1. Fe<sub>4</sub>Mn<sub>3</sub> in I4/mmm, tetragonal: r2SCAN cell volume V (14 atoms) 158.9 Å³
2. corundum-type titanium(III) oxide: r2SCAN unit cell volume (hexagonal axes) 309.4 Å³, number of atoms in the cell 30, volume per atom 10.31 Å³
3. Pt<sub>4</sub>V<sub>3</sub>Ta in Fmm2, orthorhombic: SevenNet-0 (machine-learned potential) volume of the conventional unit cell (Z = 4) 484.0 Å³
4. ErScAuGa in F-43m: PBEsol conventional cell volume (16 atoms) 326.7 Å³
5. Cu4Co8Sn3Si in R-3m: SevenNet-l3i5 (machine-learned potential) volume of the conventional unit cell (hexagonal axes) 607.8 Å³, number of formula units Z 3, volume per atom 12.66 Å³
6. ZnCaSe<sub>2</sub> in R-3m, rhombohedral: SevenNet-l3i5 (machine-learned potential) volume of the unit cell (hexagonal axes) 272.1 Å³, number of formula units Z 3
7. w-BN in P63mc: PBE unit cell volume 23.87 Å³, number of formula units Z 2, volume per atom 5.967 Å³
8. W<sub>2</sub>V<sub>2</sub>TaSi<sub>10</sub> in I4/mmm, tetragonal: r2SCAN cell volume V (Z = 2) 399.3 Å³
9. SrNbVO6 in P21/c: r2SCAN unit cell volume 515.2 Å³, number of atoms in the cell 36
10. Ca<sub>2</sub>BaPSb in P4mm, tetragonal: PBEsol cell volume (Z = 1) 184.1 Å³, volume per atom 36.83 Å³
11. VW3Se8 in Imm2: GFN1-xTB (tight binding) unit-cell volume 431.8 Å³, number of formula units Z 2
12. Rh<sub>5</sub>TiY<sub>2</sub>B<sub>2</sub> in P4/mbm, tetragonal: r2SCAN unit-cell volume (Z = 2) 288.2 Å³, volume per atom 14.41 Å³
13. MnFe2 in C2/m: MEAM (force field) unit-cell volume 72.03 Å³, number of atoms in the cell 6
14. IrKCs<sub>2</sub>F<sub>6</sub> in Fm-3m, cubic: r2SCAN volume of the unit cell (Z = 4) 753.5 Å³
15. TiCu3 in Fm-3m: r2SCAN+rVV10 conventional cell volume 199.4 Å³, number of atoms in the cell 16
16. Hf<sub>8</sub>Sc<sub>7</sub>PrN<sub>16</sub> in C2/m, monoclinic: r2SCAN unit cell volume (Z = 6) 2273 Å³
17. NaPb4Ta3O12 in Im-3m: MACE-MPA-0 (machine-learned potential) unit-cell volume (Z = 2) 564.6 Å³
18. PbSrK<sub>2</sub>Ge<sub>2</sub>O<sub>7</sub> in P3, trigonal: r2SCAN conventional cell volume 234.7 Å³, number of formula units Z 1
19. Ba3Pb2Cl10 in Pnma: r2SCAN+rVV10 cell volume V (Z = 4) 1661 Å³
20. GaS in Pnnm: PBEsol cell volume V 175.8 Å³, number of atoms in the cell 8, volume per atom 21.98 Å³
21. Rh<sub>2</sub>TaW<sub>3</sub> in Fmm2, orthorhombic: r2SCAN unit-cell volume 384.0 Å³, number of formula units Z 4
22. lithium arsenide in P6<sub>3</sub>/mmc, hexagonal: PBE cell volume (8 atoms) 130.7 Å³, volume per atom 16.33 Å³
23. Ti3Sn2S5Se5 in P3m1: r2SCAN+D3(BJ) cell volume V (Z = 1) 333.2 Å³
24. L12 LaSn3 in Pm-3m: r2SCAN cell volume (Z = 1) 110.1 Å³